First-principles data

Cs2NaYCl6 [Fm-3m] / r2SCAN / unit-cell volume 1241 Å³ / number of atoms in the cell 40 / volume per atom 31.02 Å³
tetragonal potassium hexachlorostannate / PET-OMAD-S (machine-learned potential) / unit-cell volume (18 atoms) 495.8 Å³
monoclinic ordered Au₂ZrSe₁.₅S₁.₅ [Cm, monoclinic] / HSE06 / unit-cell volume (24 atoms) 624.7 Å³ / volume per atom 26.03 Å³
rhombohedral Ge₄P₅N₃ [R3, rhombohedral] / LDA / unit-cell volume (hexagonal axes) 490.0 Å³ / number of formula units Z 3 / volume per atom 13.61 Å³
TaTi2N3 [Amm2] / r2SCAN / unit-cell volume (Z = 2) 121.3 Å³ / volume per atom 10.11 Å³
monoclinic Hf₂Ti₄AgSb [Pm, monoclinic] / SG4 / unit-cell volume (Z = 1) 144.1 Å³
tetragonal NbZrAlN₃ [I4mm, tetragonal] / PBE / unit-cell volume (12 atoms) 127.6 Å³
rutile zinc fluoride / PET-MAD-S 1.6 (machine-learned potential) / unit-cell volume 69.16 Å³ / number of formula units Z 2
rhombohedral BiSbMnFeO₆ [R3, rhombohedral] / PBEsol / unit-cell volume (hexagonal axes) 352.7 Å³ / number of formula units Z 3 / volume per atom 11.76 Å³
SrSnS3 [R3m] / PBE / unit-cell volume (hexagonal axes) 370.8 Å³ / number of formula units Z 3
tetragonal sodium thiophosphate [P4̄2₁c, tetragonal] / revTPSS / unit-cell volume (16 atoms) 343.8 Å³
tetragonal RhCu [P4/nmm, tetragonal] / r2SCAN / unit-cell volume 50.83 Å³ / number of formula units Z 2